First-principles data

DFT-r2SCAN run on MgZnSi [P63mc] finished: volume of the unit cell = 101.1 Å³, number of atoms in the cell = 6, volume per atom = 16.85 Å³
MACE-MPA-0 (machine-learned potential) run on Ti2Nb4Ni9 [P-1] finished: volume of the unit cell (Z = 1) = 202.0 Å³
PET-OMat-S (machine-learned potential) run on Ta4NbCrC4 [C2/m] finished: volume of the unit cell (Z = 2) = 249.9 Å³
DFT-PBEsol run on Sr5CaLi4 [P4/mmm] finished: volume of the unit cell = 386.5 Å³, number of atoms in the cell = 10, volume per atom = 38.65 Å³
r2SCAN+rVV10 run on TlCuZrTe3 [P21/m] finished: volume of the unit cell = 347.4 Å³, number of atoms in the cell = 12
DFT-r2SCAN run on DyMg7 [I4/mmm] finished: volume of the unit cell = 381.9 Å³, number of formula units Z = 2
MACE-MPA-0 (machine-learned potential) run on TaW2Re4 [I4mm] finished: volume of the unit cell (14 atoms) = 219.2 Å³
DFT-HSE06 run on Ba2MnMoO6 [P4/mmm] finished: volume of the unit cell (10 atoms) = 133.5 Å³
DFT-PBE run on skutterudite DyFe4P12 finished: volume of the unit cell (34 atoms) = 470.6 Å³
DFT-PBEsol run on BAl2Sb3 [I-4m2] finished: volume of the unit cell = 303.6 Å³, number of atoms in the cell = 12
r2SCAN+rVV10 run on Cs5Rb3Ca4Cl16 [P4mm] finished: volume of the unit cell = 951.7 Å³, number of atoms in the cell = 28
DFT-r2SCAN run on rock salt BP finished: volume of the unit cell (Z = 4) = 80.64 Å³
DFT-r2SCAN run on Ta3VW4 [P4/mmm] finished: volume of the unit cell = 129.8 Å³, number of formula units Z = 1
PET-OMat-S (machine-learned potential) run on NbAsTe [C2/m] finished: volume of the unit cell (12 atoms) = 253.2 Å³, volume per atom = 21.10 Å³
PET-OMAD-S (machine-learned potential) run on TaSn2 [Fddd] finished: volume of the unit cell (48 atoms) = 1048 Å³, volume per atom = 21.82 Å³
DFT-PBEsol run on CuAl4 [Immm] finished: volume of the unit cell (10 atoms) = 150.5 Å³
PET-OMAD-S (machine-learned potential) run on LaIr2 [Fd-3m] finished: volume of the unit cell = 449.3 Å³, number of formula units Z = 8
DFT-r2SCAN run on YPd5Tl2 [I4/mmm] finished: volume of the unit cell = 328.0 Å³, number of atoms in the cell = 16, volume per atom = 20.50 Å³
r2SCAN+rVV10 run on Cs3NaAu [Cmcm] finished: volume of the unit cell (20 atoms) = 1305 Å³
DFT-PBEsol run on Co3B2 [Pnnm] finished: volume of the unit cell (Z = 4) = 163.2 Å³
PET-OMat-S (machine-learned potential) run on delafossite PtCoO2 finished: volume of the unit cell (hexagonal axes) = 126.0 Å³, number of atoms in the cell = 12, volume per atom = 10.50 Å³
DFT-PBEsol run on Ca4PdIn [C2/c] finished: volume of the unit cell = 704.2 Å³, number of atoms in the cell = 24
SevenNet-l3i5 (machine-learned potential) run on CeFeCoGe2 [I-4m2] finished: volume of the unit cell (10 atoms) = 164.3 Å³, volume per atom = 16.43 Å³
DFT-r2SCAN run on CdZn3SO3 [Pm] finished: volume of the unit cell (Z = 1) = 119.0 Å³